Simulation summary

[r²SCAN] P-doped NiGe(010)/Ge(001) interface (P on Ge site), 2D concentration of 1.55×10¹⁴ atoms per cm² (remark: the reference site may not be converged; a lone dopant may differ; an idealized interface; this method failed its lab check): segregation energy (from the interior of Ge) = -1.28 eV, segregation energy (from the interior of NiGe) = -0.23 eV, partition energy (inside NiGe less inside Ge) = -1.05 eV
[r2SCAN+rVV10] Hg2OI [C2/c]: field gradient Vzz (O) = -9.25 ×10²¹ V/m², field gradient's asymmetry (O) = 0.22, quadrupole coupling size (O) = 5.73 MHz, highest NQR line (O) = 1.70 MHz, field gradient Vzz (I) = -14.4 ×10²¹ V/m², field gradient's asymmetry (I) = 0.60
[HSE06] Be2SeS [I-42d]: theoretical band gap = 3.69 eV
[r²SCAN] Mg2Ir3Ga2 [R-3m]: quadrupole coupling size (Ga) = 33.5 MHz, highest NQR line (Ga) = 16.7 MHz
[r²SCAN] CaAuIn [P-6m2]: states at the Fermi level per eV per atom of its element (Ca 3d) = 0.33, states at the Fermi level per eV per atom of its element (Au 5d) = 0.070, states at the Fermi level per eV per atom of its element (In 5s) = 0.049, states at the Fermi level per eV per atom of its element (In 5p) = 0.67
[r²SCAN] CdCoS2 [R3m]: formation energy = -0.59 eV/atom
[r2SCAN shifted to the HSE06 gap + SOC] YAg2BiS4 [P2/m]: theoretical onset above band gap = 0.86 eV, onset of direct absorption at 10 per μm = 2.11 eV, direct absorption at 589 nm = 9.1 per μm, efficiency of an ideal solar cell 0.5 μm thick by direct absorption = 11.6 %
[r²SCAN] Hf3NiAu2Zn3 [P-62m]: states at Fermi level with spin-orbit coupling = 0.62 per eV per atom
[r2SCAN+rVV10] Rb2SrUTe4 [P2/m]: sizes of spin moments (with spin-orbit coupling, U) = 2.08 μB, net spin moment (with spin-orbit coupling) = 1.93 μB per formula unit
[r²SCAN] SrCaPb2Te4 [Cmmm]: volume = 35.1 Å³/atom
[HSE06] CaSi(BO3)2 [R-3], O-site F (FO): transition level above valence band (+1/-1) = 5.69 eV, transition level below conduction band (+1/-1) = 2.16 eV
[HSE06] Cu2ZnSiTe2Se2 [C2]: theoretical band gap = 1.36 eV
[r²SCAN] zircon-type HoPO4, temperature: 300 K: lattice thermal conductivity within one 100 nm grain (a) = 8.1 W/(m K), lattice thermal conductivity within one 100 nm grain (b) = 8.1 W/(m K), lattice thermal conductivity within one 100 nm grain (c) = 9.8 W/(m K)
[HSE06] C9H12N2O [P21]: theoretical least direct gap = 3.80 eV, theoretical band gap with spin-orbit coupling = 3.80 eV
[r²SCAN] PdCu2AgAu [C2/m]: mean Bader charge (Pd) = -0.19 e, mean Bader charge (Cu) = 0.26 e, mean Bader charge (Ag) = 0.06 e, mean Bader charge (Au) = -0.39 e
[HSE06 + SOC] orthorhombic V2O5 [Pmmn], electron transport: Seebeck coefficient at 300 K (doping 1e+18 per cm³) = -646 μV/K, Seebeck coefficient at 300 K (doping 1e+19 per cm³) = -448 μV/K, Seebeck coefficient at 300 K (doping 1e+20 per cm³) = -254 μV/K, Seebeck coefficient at 300 K (doping 1e+21 per cm³) = -94 μV/K